r2SCAN predicts that anhydrous calcium sulfate (I4$_{1}$/a, #88) has a computed band gap of 6.8 eV.